monoclinic C8H12HgN2S2 (space group C2/c) was studied in r2SCAN with spin–orbit coupling, where its valence-band spin splitting Δv equals 0.00 meV, its valence-band spin-splitting coefficient α equals 0.00 eV Å, its energy separation of the spin-split conduction bands equals 0.00 meV and its spin-splitting coefficient α for conduction electrons equals 0.00 eV Å.
rhombohedral K2ZrTe3O12 (space group R-3m) was studied in r2SCAN with spin–orbit coupling, where its valence-band spin splitting Δv equals 0.00 meV, its valence-band spin-splitting coefficient α equals 0.00 eV Å, its energy separation of the spin-split conduction bands equals 0.00 meV and its spin-splitting coefficient α for conduction electrons equals 0.00 eV Å.
Within r2SCAN with spin–orbit coupling, CuGaSeS (space group Cc) is found to have a valence-band spin splitting Δv of 0.00 meV, a valence-band spin-splitting coefficient α of 0.21 eV Å, an energy separation of the spin-split conduction bands of 0.00 meV and a spin-splitting coefficient α for conduction electrons of 0.22 eV Å.
Rb2HPO4·2H2O (space group P21/c) was studied in r2SCAN with spin–orbit coupling, where its valence-band spin splitting Δv equals 0.00 meV, its valence-band spin-splitting coefficient α equals 0.00 eV Å, its energy separation of the spin-split conduction bands equals 0.00 meV and its spin-splitting coefficient α for conduction electrons equals 0.00 eV Å.
Within r2SCAN with spin–orbit coupling, tetragonal LiTa3Rh4Sb4 (space group I-42m) is found to have a valence-band spin splitting Δv of 6 meV, a valence-band spin-splitting coefficient α of 0.19 eV Å, an energy separation of the spin-split conduction bands of 0.00 meV and a spin-splitting coefficient α for conduction electrons of 0.09 eV Å.
monoclinic Cs2GeO2S (space group C2/m) was studied in r2SCAN with spin–orbit coupling, where its valence-band spin splitting Δv equals 0.00 meV, its valence-band spin-splitting coefficient α equals 0.00 eV Å, its energy separation of the spin-split conduction bands equals 0.00 meV and its spin-splitting coefficient α for conduction electrons equals 0.00 eV Å.
Within r2SCAN with spin–orbit coupling, In(SeO4)F (space group C2/m) is found to have a valence-band spin splitting Δv of 0.00 meV, a valence-band spin-splitting coefficient α of 0.00 eV Å, an energy separation of the spin-split conduction bands of 0.00 meV and a spin-splitting coefficient α for conduction electrons of 0.00 eV Å.
Within r2SCAN with spin–orbit coupling, orthorhombic CsSrGaSe3 (space group Cmcm) is found to have a valence-band spin splitting Δv of 0.00 meV, a valence-band spin-splitting coefficient α of 0.00 eV Å, an energy separation of the spin-split conduction bands of 0.00 meV and a spin-splitting coefficient α for conduction electrons of 0.00 eV Å.
Within r2SCAN with spin–orbit coupling, orthorhombic yttrium oxynitrate (space group Pcca) is found to have a valence-band spin splitting Δv of 0.00 meV, a valence-band spin-splitting coefficient α of 0.00 eV Å, an energy separation of the spin-split conduction bands of 0.00 meV and a spin-splitting coefficient α for conduction electrons of 0.00 eV Å.
Within r2SCAN with spin–orbit coupling, triclinic Ti4SnO10 (space group P-1) is found to have a valence-band spin splitting Δv of 0.00 meV, a valence-band spin-splitting coefficient α of 0.00 eV Å, an energy separation of the spin-split conduction bands of 0.00 meV and a spin-splitting coefficient α for conduction electrons of 0.00 eV Å.
tetragonal SrCaCd2F8 (space group I-4m2) was studied in r2SCAN with spin–orbit coupling, where its valence-band spin splitting Δv equals 5 meV and its energy separation of the spin-split conduction bands equals 0.00 meV.
monoclinic K5InBr6 (space group C2/m) was studied in r2SCAN with spin–orbit coupling, where its valence-band spin splitting Δv equals 0.00 meV, its valence-band spin-splitting coefficient α equals 0.00 eV Å, its energy separation of the spin-split conduction bands equals 0.00 meV and its spin-splitting coefficient α for conduction electrons equals 0.00 eV Å.
trigonal CsKCd2Sb2 (space group P-3m1) was studied in r2SCAN with spin–orbit coupling, where its valence-band spin splitting Δv equals 0.00 meV, its valence-band spin-splitting coefficient α equals 0.00 eV Å, its energy separation of the spin-split conduction bands equals 0.00 meV and its spin-splitting coefficient α for conduction electrons equals 0.00 eV Å.
hannayite ((NH4)2Mg3(HPO4)4·8H2O) was studied in r2SCAN with spin–orbit coupling, where its valence-band spin splitting Δv equals 0.00 meV, its valence-band spin-splitting coefficient α equals 0.00 eV Å, its energy separation of the spin-split conduction bands equals 0.00 meV and its spin-splitting coefficient α for conduction electrons equals 0.00 eV Å.
Within r2SCAN with spin–orbit coupling, trigonal NaMgRhF6 (space group P-31c) is found to have a valence-band spin splitting Δv of 0.00 meV, a valence-band spin-splitting coefficient α of 0.00 eV Å, an energy separation of the spin-split conduction bands of 0.00 meV and a spin-splitting coefficient α for conduction electrons of 0.00 eV Å.
cubic Ba4P2S (space group Fd-3m) was studied in r2SCAN with spin–orbit coupling, where its valence-band spin splitting Δv equals 0.00 meV, its valence-band spin-splitting coefficient α equals 0.00 eV Å, its energy separation of the spin-split conduction bands equals 0.00 meV and its spin-splitting coefficient α for conduction electrons equals 0.00 eV Å.
trigonal NaCaInBr6 (space group P-31c) was studied in r2SCAN with spin–orbit coupling, where its valence-band spin splitting Δv equals 0.00 meV, its valence-band spin-splitting coefficient α equals 0.00 eV Å, its energy separation of the spin-split conduction bands equals 0.00 meV and its spin-splitting coefficient α for conduction electrons equals 0.00 eV Å.
Within r2SCAN with spin–orbit coupling, trigonal CaAlIO6 (space group P-31c) is found to have a valence-band spin splitting Δv of 0.00 meV, a valence-band spin-splitting coefficient α of 0.00 eV Å, an energy separation of the spin-split conduction bands of 0.00 meV and a spin-splitting coefficient α for conduction electrons of 0.00 eV Å.
Within r2SCAN with spin–orbit coupling, monoclinic NaCaTaS4 (space group P2_1/m) is found to have a valence-band spin splitting Δv of 0.00 meV, a valence-band spin-splitting coefficient α of 0.00 eV Å, an energy separation of the spin-split conduction bands of 0.00 meV and a spin-splitting coefficient α for conduction electrons of 0.00 eV Å.
RbZnP3O9 (space group R32) was studied in r2SCAN with spin–orbit coupling, where its valence-band spin splitting Δv equals 0.00 meV and its energy separation of the spin-split conduction bands equals 0.00 meV.
triclinic C28H24N2O4S4 (space group P-1) was studied in r2SCAN with spin–orbit coupling, where its valence-band spin splitting Δv equals 0.00 meV, its valence-band spin-splitting coefficient α equals 0.00 eV Å, its energy separation of the spin-split conduction bands equals 0.00 meV and its spin-splitting coefficient α for conduction electrons equals 0.00 eV Å.
Within r2SCAN with spin–orbit coupling, C16H16N2O5Zn (space group P-1) is found to have a valence-band spin splitting Δv of 0.00 meV, a valence-band spin-splitting coefficient α of 0.00 eV Å, an energy separation of the spin-split conduction bands of 0.00 meV and a spin-splitting coefficient α for conduction electrons of 0.00 eV Å.
monoclinic C18H16 (space group P2_1/c) was studied in r2SCAN with spin–orbit coupling, where its valence-band spin splitting Δv equals 0.00 meV, its valence-band spin-splitting coefficient α equals 0.00 eV Å, its energy separation of the spin-split conduction bands equals 0.00 meV and its spin-splitting coefficient α for conduction electrons equals 0.00 eV Å.
triclinic TlAuH2F8 (space group P-1) was studied in r2SCAN with spin–orbit coupling, where its valence-band spin splitting Δv equals 0.00 meV, its valence-band spin-splitting coefficient α equals 0.00 eV Å, its energy separation of the spin-split conduction bands equals 0.00 meV and its spin-splitting coefficient α for conduction electrons equals 0.00 eV Å.